## GdPSeS3 [P-1]
r2SCAN+rVV10 shifted to the HSE06 gap results
principal refractive index at 589 nm (axis inclined 22° to c): 2.36
n (λ = 589 nm, E at 32° to b): 2.51
n(589 nm) at 21° from the a axis: 2.57

## ZrNi2ZnAl4 [I4/mmm]
r²SCAN results
formation energy from the elements: -0.57 eV/atom

## Ti3InC2 MAX phase
r²SCAN results
V/N: 13.4 Å^3/atom

## chalcopyrite CdGeAs2, under +3.6% shear between [001] and [110]
LDA results
lowest Γ-point phonon frequency excluding acoustic modes (imaginary reported as negative): 43.95 cm-1

## Na5GeP3 [P21/c], at 300 K
r²SCAN results
cubic anharmonic force as a percentage of the harmonic force at classical thermal displacements: 24
four-phonon percentage of the total scattering rate of heat-carrying phonons: 20
percentage contribution of tunneling to thermal conductivity: 47

## Ca2InSbP [P21/m, No. 11]
HSE results
calculated E_gap: 0.00 eV

## GdNiIn2 [Cmcm], (100) surface, ending in GdNiIn2 over GdNiIn2
r²SCAN results
mean in-plane tensile surface stress: 1.7 N/m

## Ba4PtTi2O10 (barium platinum titanium oxide) [Cmce, No. 64], point defect H_i, at the allowed chemical potentials that minimize its formation energy
r2SCAN with HSE06 band edges results
formation energy for EF in the middle of the band gap: 0.91 eV

## intermetallic SrLaAu2 [Fm-3m, No. 225], 197Au Mössbauer spectrum
r²SCAN results
Mössbauer quadrupole splitting of gold: 0.00 mm/s

## Hf2Ti2C3 (hafnium titanium carbide) [C2/m, No. 12], point defect V_C^0, Wyckoff 2a, (x, y, z) = (0, 0, 0), C-rich chemical potentials
r²SCAN results
defect formation energy without geometry optimisation: 2.65 eV
net magnetic moment change Δμ: 0.0 μ_B

## HoCrTeO6 [P-31c, No. 163]
r2SCAN+U results
net non-4f magnetic moment: 0.00 μB per formula unit

## intermetallic Zr5InBi3 [P63/mcm, No. 193]
r²SCAN results
per-atom electron population of the occupied Bi(6s) states: 1.6
EF-referenced center of mass of the occupied Bi 6s partial DOS: -11.92 eV
per-atom electron population of the occupied Bi(6p) states: 3.5
EF-referenced center of mass of the occupied Bi 6p partial DOS: -3.73 eV